Simulation summary

uranium zirconium selenide U2ZrSe6 (C2/m) by r2SCAN+rVV10 => total magnetic moment per atom 0.4 μB/atom
InAl4P3N2 (R3m) by AM05 (remark: doubtful: it includes the strain energy of another functional's geometry) => heat of formation -0.4 eV per atom
intermetallic MgTiPt2Bi2 (I-42d) by DFT-r2SCAN => average Bader charge of Mg 1.62 e, average Bader charge of Ti 1.52 e, average Bader charge of Pt -1.64 e, average Bader charge of Bi 0.07 e
Sr2Nb2O7 (strontium pyroniobate) (C2/m) by DFT-HSE06 => theoretical E_gap 5.6 eV; vs experiment: Sr2Nb2O7 (layered perovskite, Cmc21): band gap 3.9 eV
Sc2(SeO3)2(SeO4) (P21/c), conduction electrons by r2SCAN with spin–orbit coupling (remark: The electrons are so heavy that they may hop rather than move in bands, which the calculation assumes) => largest ratio of power factor to scattering time at 300 K 5.7 ×10¹⁰ W/(m K² s), largest ratio of power factor to scattering time at 600 K 5.7 ×10¹⁰ W/(m K² s), largest ratio of power factor to scattering time at 900 K 5.1 ×10¹⁰ W/(m K² s)
CrPd14Ge (P4/mmm) by r2SCAN with spin–orbit coupling => spin magnetization μ₀M 0.16 T
Al–Si–Zr–O glass (21.4 at.% Al, 8.9 at.% Si, 6.6 at.% Zr and 63.1 at.% O) by r2SCAN+rVV10 (remark: a learned potential made the glass) => mass density ρm 3.444 g/cm3, E-modulus 125.981 GPa, mean cationic coordination number ⟨CN⟩ 4.762, average bond distance 1.855 Å, ΔE_form -3.211 eV per atom
IrAsP (P21) by DFT-r2SCAN => V/N 16 A^3/atom
manganese iron aluminum silicide MnFeAlSi (Pmmm) by DFT-r2SCAN => worst-axis resistivity scaling figure of merit ρ0 × λ 24.7 ×10⁻¹⁶ Ω m²
La4Ti5Si4O22 (C2/m) by r2SCAN+U => modulus of rigidity (G) 72.6 GPa, E-modulus 188 GPa, transverse contraction ratio 0.30, mass per unit volume 4.89 g/cm3, bulk modulus −V(∂P/∂V) 155 GPa, universal anisotropy index A^U 0.34
tetragonal CdZnTe2(100) [zincblende (110)]/monoclinic TaON(11-1) by r2SCAN+rVV10 with HSE06 band edges => barrier height for holes going from the film to the substrate 1.96 eV, barrier height for electrons going from the substrate to the film 0.41 eV
MnIrO4 (Cmmm) by r2SCAN+U => imaginary part of the interband dielectric function at 0.5 eV 15, imaginary part of the interband dielectric function at 0.75 eV 9.1, imaginary part of the interband dielectric function at 1 eV 8.3, imaginary part of the interband dielectric function at 1.25 eV 8.1, imaginary part of the interband dielectric function at 1.5 eV 6.1, imaginary part of the interband dielectric function at 2 eV 8.1